Simulation summary

Compound & Space group & Theory & Result \\
\hline
ZrAgPdAl & F-43m & PBEsol & unit-cell volume 269.9 Å³; number of atoms in the cell 16 \\
TaCo2B2 & Fmmm & PBEsol & cell volume V 188.0 Å³; number of formula units Z 4; volume per atom 9.402 Å³ \\
Pb$_2$Zr$_3$C$_2$ & R-3m & PBEsol & conventional cell volume (hexagonal axes, 21 atoms) 379.1 Å³ \\
SbAsO$_4$ & I4$_1$/a & PET-OMAD-S (machine-learned potential) & unit-cell volume 293.4 Å³; number of atoms in the cell 24 \\
Ge3Sn & P63mc & LDA & cell volume V 199.7 Å³; number of formula units Z 2; volume per atom 24.96 Å³ \\
Cd$_2$ZnSe$_3$ & P3m1 & LDA & conventional cell volume 306.6 Å³; number of formula units Z 2 \\
YLaSeS & R3m & PBEsol & cell volume V (hexagonal axes, 12 atoms) 284.2 Å³ \\
SnPbCdSe$_2$Te & Imm2 & r2SCAN & volume of the unit cell (Z = 2) 341.5 Å³; volume per atom 28.45 Å³ \\
CoFe$_4$Li$_5$As$_5$ & P4/n & r2SCAN & conventional cell volume (Z = 2) 465.9 Å³ \\
PbSn$_2$Si & P-6m2 & HSE06 & unit cell volume (8 atoms) 258.0 Å³ \\
Ag2PdBr6 & Pnnm & HSEsol & unit cell volume 488.9 Å³; number of atoms in the cell 18; volume per atom 27.16 Å³ \\
BaTe3S6 & Cmc21 & r²SCAN+rVV10 & unit cell volume 1087 Å³; number of atoms in the cell 40 \\